Calculated properties

## Sb$_2$Ga$_2$S$_5$Se in C2
r²SCAN results
cell volume V: 519.2 Å³
number of formula units Z: 2
volume per atom: 25.96 Å³

## Ca$_3$Ni$_7$In$_2$ in R$\bar{3}$m
r²SCAN results
volume of the conventional unit cell (hexagonal axes, Z = 3): 587.9 Å³

## BaSrCdF6 in Imm2
PET-MAD-S 1.6 (machine-learned potential) results
volume of the unit cell (Z = 2): 291.1 Å³

## ZnNiSb$_2$O$_5$ in P1
r²SCAN+U+rVV10 results
unit cell volume (54 atoms): 833.8 Å³

## SnF$_3$ in Fm$\bar{3}$m
r²SCAN results
unit cell volume: 658.6 Å³
number of formula units Z: 8

## Cd$_2$STe in P3m1
PET-OMat-S (machine-learned potential) results
unit-cell volume: 124.2 Å³
number of formula units Z: 1

## PdAuO$_2$ in R$\bar{3}$m
DFT-LDA results
conventional cell volume (hexagonal axes): 164.8 Å³
number of formula units Z: 3
volume per atom: 13.73 Å³

## Zn$_8$In$_7$Al$_8$SbO$_{32}$ in C2/m
r²SCANh results
cell volume V (Z = 2): 1294 Å³
volume per atom: 11.55 Å³

## Ti3TaSn2B4 in P-6m2
GGA-PBE results
volume of the conventional unit cell (20 atoms): 262.2 Å³

## dicalcium nitride hydride in P$\bar{3}$m1
rVV10 results
unit-cell volume (Z = 1): 65.42 Å³
volume per atom: 16.36 Å³

## divanadium trisulfide in R$\bar{3}$c
MACE-MPA-0 (machine-learned potential) results
conventional cell volume (hexagonal axes, 30 atoms): 481.8 Å³

## Ag6BiSb in Pmm2
GGA-PBEsol results
conventional cell volume (8 atoms): 153.6 Å³

## aluminium antimonide in F$\bar{4}$3m
PET-OMat-S (machine-learned potential) results
volume of the conventional unit cell (8 atoms): 241.8 Å³
volume per atom: 30.23 Å³

## antiperovskite La3InN in Pm-3m
PET-OMat-S (machine-learned potential) results
volume of the unit cell: 135.9 Å³
number of formula units Z: 1

## PtCoSi$_2$ in Pmc2$_1$
GGA-PBEsol results
unit cell volume (Z = 2): 105.1 Å³

## dihafnium silicide in I4/mcm
GGA-PBEsol results
cell volume (12 atoms): 218.0 Å³
volume per atom: 18.17 Å³

## Na$_2$HgSnS$_4$ in I$\bar{4}$
SevenNet-0 (machine-learned potential) results
cell volume (Z = 2): 447.4 Å³

## LuAsOBr in P$\bar{3}$m1
r²SCAN+rVV10 results
cell volume V: 171.8 Å³
number of formula units Z: 2

## FeIn(BO3)2 in R-3
r²SCAN+U results
cell volume (hexagonal axes): 292.2 Å³
number of atoms in the cell: 30

## Rb$_2$Mn$_3$GeF$_{12}$ in R$\bar{3}$m
PBE+U results
volume of the conventional unit cell (hexagonal axes): 944.5 Å³
number of formula units Z: 3

## ScCuOS in P4/nmm
MACE-MPA-0+D3(BJ) (machine-learned potential) results
volume of the conventional unit cell (Z = 2): 101.9 Å³
volume per atom: 12.74 Å³

## K$_4$Ca$_4$AsP$_3$ in Amm2
HSE results
unit cell volume: 768.6 Å³
number of atoms in the cell: 24

## pyrochlore Lu$_2$Mn$_2$O$_7$
HSE results
conventional cell volume (88 atoms): 939.0 Å³
volume per atom: 10.67 Å³

## Ti4Co7Si4 in P-43m
r²SCAN results
unit cell volume: 181.1 Å³
number of formula units Z: 1